Simulation summary

With PET-MAD, harmonic, at constant volume, on a structure that the potential relaxed and DFT didn't, we obtain for As2 Cu4 P2 Ti1 [R3̄m] a harmonic heat capacity at 298 K by a learned potential of 208.8 J/(mol K).
Calculations on the (101̄0) facet of Ge1 La2 Rh3 [P6₃/mmc] (4.9 Å slab) with PBEsol+DMFT yield an electronic heat capacity coefficient γ of 24.876 mJ/(mol K²).
With PBEsol+DMFT, we obtain for Ruddlesden–Popper bilayer strontium ruthenate (Sr3Ru2O7) [I4/mmm] (sheared by +1.8% between the [110] and [001] axes) an electronic heat capacity coefficient γ of 58.62 mJ/(mol K²). Measurements on unstrained Sr3Ru2O7 (Ccce) find a Sommerfeld coefficient of 220 mJ/(mol K²) (zero field, specific heat).
With r2SCAN, we obtain for Ba4 Bi3 O10 [I4/mmm] an energy above hull of 22 meV/atom, a cohesive energy of 4.63 eV/atom, a states at Fermi level of 0.15 per eV per atom, an unenhanced Sommerfeld coefficient of 5.9 mJ/(mol K²), a density of 7.51 g/cm³ and a formation energy with spin-orbit coupling of -1.993 eV/atom.
With r2SCAN, we obtain for Fe4 Si6 Y1 [I4̄2m] an energy above hull of 115 meV/atom, a cohesive energy of 4.92 eV/atom, a states at Fermi level of 0.04 per eV per atom, an unenhanced Sommerfeld coefficient of 0.9 mJ/(mol K²) and a density of 5.29 g/cm³.
Calculations on Hf2MnRh [P4/mmm] with r2SCAN yield an entropy at 298.15 K of 135.20 J/(mol K).
Calculations on B2 Ca2 Pd6 Pt1 Sr1 [R3̄m] with r2SCAN yield an energy above hull of 53 meV/atom, a cohesive energy of 4.72 eV/atom, a states at Fermi level of 0.21 per eV per atom, an unenhanced Sommerfeld coefficient of 6.1 mJ/(mol K²), a density of 8.40 g/cm³ and a formation energy with spin-orbit coupling of -0.655 eV/atom.
With r2SCAN+rVV10, we obtain for Ba1 Rh1 S2 [Cmcm] an energy above hull of 112 meV/atom, a cohesive energy of 4.96 eV/atom, a states at Fermi level of 0.46 per eV per atom, an unenhanced Sommerfeld coefficient of 4.32 mJ/(mol K²) and a density of 5.17 g/cm³.
Calculations on Pd2 Pt5 Zr1 [Fmmm] with r2SCAN yield an energy above hull of 34 meV/atom, a cohesive energy of 5.85 eV/atom, a states at Fermi level of 0.84 per eV per atom, an unenhanced Sommerfeld coefficient of 15.76 mJ/(mol K²), a density of 16.9 g/cm³ and a formation energy with spin-orbit coupling of -0.540 eV/atom.
With r2SCAN, we obtain for La2 Rh2 Sr1 [C2/m] an energy above hull of 61 meV/atom, a cohesive energy of 4.70 eV/atom, a states at Fermi level of 0.63 per eV per atom, an unenhanced Sommerfeld coefficient of 7.45 mJ/(mol K²) and a density of 6.10 g/cm³.
Calculations on amorphous Sn50Ge30W20 oxide with r2SCAN+rVV10 (remark: a learned potential made the glass) yield a vibrational entropy at 300 K of 2.43 k_B per atom and a zero-point energy of 73.4 meV/atom.
With PBEsol+DMFT, we obtain for Mg2 Pb1 Ti1 [P4/mmm] an electronic heat capacity coefficient γ of 11.336 mJ/(mol K²).
With r2SCAN, we obtain for B2 nickel monoaluminide (NiAl) [Pm3̄m] an energy above hull of 0.0 meV/atom, a cohesive energy of 4.80 eV/atom, a states at Fermi level of 0.39 per eV per atom, an unenhanced Sommerfeld coefficient of 1.86 mJ/(mol K²) and a density of 6.06 g/cm³. Experiment gives it a density of 5.9 g/cm³ (B2, approximate).
Calculations on Ca1 F8 Mg2 V1 [Cmmm] with r2SCAN+U yield a vibrational entropy (50 K) of 13 J/(mol K), a vibrational entropy (100 K) of 60 J/(mol K), a vibrational entropy (200 K) of 169 J/(mol K), a vibrational entropy (298 K) of 260 J/(mol K), a vibrational entropy (600 K) of 450 J/(mol K) and a vibrational entropy (1000 K) of 598 J/(mol K).
With PBEsol+DMFT, we obtain for the (001) facet of Pt6 Rh2 Ru1 [C2/m] (7.8 Å slab) an electronic heat capacity coefficient γ of 51.696 mJ/(mol K²).
With r2SCAN, we obtain for Co₆₈B₂₂C₁₀ glass (at.%) (remark: a learned potential made the glass) a vibrational entropy at 300 K of 2.69 k_B per atom and a zero-point energy of 56.6 meV/atom.